compound; space group; case; method; result
TaFeF6; Fm-3m; -; PBEsol; lowest optical phonon at the zone centre (negative if imaginary) 39.45 cm⁻¹
SnPdBaSi2; I4mm; under +4.5% shear between [001] and [110]; HSE06; lowest optical phonon at the zone centre (negative if imaginary) 85.91 cm⁻¹
BaSrGa4S4Se4; C222; at 4 GPa; r2SCAN; lowest optical phonon at the zone centre (negative if imaginary) 31.71 cm⁻¹
CaPd2Sn; P4/mmm; -; PBEsol; "lowest optical phonon at the zone centre (negative if imaginary) 55.62 cm⁻¹; resistivity from phonons at 300 K (in the basal plane) 18.28 μΩ cm; resistivity from phonons at 300 K (along c) 14.31 μΩ cm; electron-phonon coupling constant λ 0.448; electrons' mean free path at 300 K 9.627 nm"